compound	space group	theory	remark	result
TiV4Si3	I4/mcm	DFT-PBE	-	unit-cell volume 429.5 Å³; number of atoms in the cell 32
ordered In₀.₂₅Al₀.₂₅Ga₀.₅P	Pmm2	r2SCAN+D4	-	unit-cell volume (8 atoms) 171.0 Å³; volume per atom 21.38 Å³
Na₂CaMnP₂O₈	P-3m1	SevenNet-l3i5 (machine-learned potential)	-	unit-cell volume 170.2 Å³; number of formula units Z 1
BaReO<sub>3</sub>	No. 58	DFT-HSE06	-	unit-cell volume (20 atoms) 342.2 Å³
Co<sub>2</sub>AlSi	No. 123	DFT-HSE06	-	unit-cell volume (Z = 1) 43.25 Å³
SrCoF6	R-3m	PET-OMat-S (machine-learned potential)	-	unit-cell volume (hexagonal axes, 24 atoms) 306.9 Å³
ZnFeAl<sub>2</sub>Te<sub>6</sub>	No. 3	r2SCAN+rVV10	-	unit-cell volume (Z = 8) 2316 Å³
Ba3Al2Ge4	C2/m	DFT-PBEsol	-	unit-cell volume (Z = 2) 474.7 Å³
Al<sub>2</sub>WN<sub>4</sub>	No. 227	DFT-r2SCAN	-	unit-cell volume 563.4 Å³; number of atoms in the cell 56; volume per atom 10.06 Å³
YMnVSi<sub>2</sub>	No. 119	DFT-r2SCAN	doubtful	unit-cell volume (10 atoms) 168.3 Å³
NaC3O3N3H3Cl	P63/mmc	DFT-r2SCAN	-	unit-cell volume (Z = 2) 324.0 Å³; volume per atom 11.57 Å³
TiMoN2	P-6m2	PET-OMat-S (machine-learned potential)	-	unit-cell volume (4 atoms) 39.70 Å³
argyrodite-type Ag<sub>8</sub>SiS<sub>6</sub>	No. 33	r2SCAN+D3	-	unit-cell volume (60 atoms) 1155 Å³; volume per atom 19.25 Å³
CsCdBr3	P63/mmc	DFT-PBEsol	-	unit-cell volume 337.1 Å³; number of formula units Z 2
rock-salt PbTe	Fm-3m	DFT-PBEsol	-	unit-cell volume (8 atoms) 267.5 Å³
BeZnSnGeP₄	I-4	SevenNet-0+D3(BJ) (machine-learned potential)	-	unit-cell volume 310.8 Å³; number of atoms in the cell 16
zinc blende GaP	-	DFT (LDA)	-	unit-cell volume 159.2 Å³; number of formula units Z 4
In<sub>2</sub>CuO<sub>4</sub>	No. 139	DFT-PBEsol	-	unit-cell volume (Z = 2) 160.5 Å³
LiMgSc<sub>6</sub>Zr<sub>4</sub>N<sub>12</sub>	No. 42	DFT-r2SCAN	-	unit-cell volume (Z = 4) 1102 Å³
AlNbC2	R-3m	DFT-PBEsol	-	unit-cell volume (hexagonal axes) 124.1 Å³; number of formula units Z 3
Mn<sub>2</sub>FeGe<sub>3</sub>	No. 65	DFT-PBEsol	-	unit-cell volume (12 atoms) 171.2 Å³
ZrWO<sub>4</sub>	No. 7	DFT-r2SCAN	-	unit-cell volume 132.6 Å³; number of atoms in the cell 12
TaNi6Ge3Si3	P-6m2	PET-OMat-S (machine-learned potential)	-	unit-cell volume 165.5 Å³; number of atoms in the cell 13; volume per atom 12.73 Å³
Ca2Zn4S5Se	P3m1	DFT-r2SCAN	-	unit-cell volume (12 atoms) 281.9 Å³
Sc<sub>2</sub>Zr<sub>7</sub>N<sub>10</sub>	No. 63	DFT-r2SCAN	-	unit-cell volume 911.2 Å³; number of atoms in the cell 76
YLaSi2O7	C2	DFT-PBEsol	-	unit-cell volume (Z = 2) 300.1 Å³
HfZr<sub>2</sub>In	No. 225	DFT-PBE	-	unit-cell volume 355.5 Å³; number of atoms in the cell 16
Li<sub>4</sub>Mg<sub>2</sub>ZnCdAs<sub>4</sub>	No. 121	SCAN	-	unit-cell volume (24 atoms) 458.4 Å³; volume per atom 19.10 Å³
AlIn<sub>2</sub>N<sub>3</sub>	No. 164	DFT-PBEsol	-	unit-cell volume 66.59 Å³; number of formula units Z 1
Ba1 Hf3 Se8 Sr1	Cm, No. 8	DFT-r2SCAN	-	unit-cell volume 779.3 Å³; number of formula units Z 2
NiSn<sub>2</sub>	No. 140	r2SCAN+rVV10	-	unit-cell volume 222.1 Å³; number of formula units Z 4
SnPb<sub>9</sub>Si<sub>6</sub>	No. 156	DFT-PBE	-	unit-cell volume 528.2 Å³; number of formula units Z 1; volume per atom 33.01 Å³